Computed values

Task: estimate the GGA-PBEsol result for Pr2Zr2O5S2 in I4/mmm (under 10 GPa pressure).
Answer: net spin moment 0.36 μB per atom

Q: What does r²SCAN give for SrVO3F in P-62c?
A: The net spin moment is 0.00 μB per atom.

Task: estimate the r²SCAN result for LaVSe3 in Pnma.
Answer: net spin moment 0.40 μB per atom

Task: estimate the r²SCAN result for Ho2Co3Ga5 in Ibam (remark: 4f moments left out; the magnetic order is undecided).
Answer: net spin moment 0.00 μB per atom

Q: What does r²SCAN give for TiAu4 in I4/m?
A: The net spin moment is 0.00 μB per atom.

Task: estimate the r2SCAN+D4 result for Eu2O2(SO4) in C2/c.
Answer: net spin moment 1.33 μB per atom

Task: estimate the r²SCAN result for LuZr2As3 in P-3m1.
Answer: net spin moment 0.00 μB per atom

Task: estimate the r2SCAN+rVV10 result for Sc3AsSe6 in P-1.
Answer: net spin moment 0.00 μB per atom

Q: What does r²SCAN give for LaIr2Zn2 in I4/mmm?
A: The net spin moment is 0.00 μB per atom.

Task: estimate the r2SCAN+rVV10 result for Li17Th2Bi5Te5 in P3m1.
Answer: net spin moment 0.00 μB per atom

Task: estimate the r2SCAN+rVV10 result for CaCoSi in P4/nmm.
Answer: net spin moment 0.00 μB per atom

Q: What does optB88-vdW give for CuCo2Sn2 in Pmma?
A: The net spin moment is 0.10 μB per atom.

Task: estimate the RPBE result for BaGd2CuO5 in Pnma (remark: in its own antiferromagnetic order).
Answer: net spin moment 0.00 μB per atom

Task: estimate the r2SCAN+rVV10 result for CsRbAg in R3m (remark: the magnetic order is undecided).
Answer: net spin moment 0.15 μB per atom

Q: What does r²SCAN give for Sr3Th2UN6 in C2/m?
A: The net spin moment is 0.00 μB per atom.

Q: What does r²SCAN give for NiRhCuZn in F-43m?
A: The net spin moment is 0.15 μB per atom.